Crystal	Symmetry	Method	Remark	Result
CsScGeBr3Cl3	P1, no. 1	PET-MAD-S 1.6 (machine-learned potential)	-	lowest optical phonon at the zone centre (negative if imaginary) 23.09 cm⁻¹
amorphous InZnSnOx (In:Zn:Sn = 49:26:25)	-	r2SCAN+rVV10	a learned potential made the glass	harmonic heat capacity (500 K) 0.445 J/(g K); harmonic heat capacity (600 K) 0.458 J/(g K)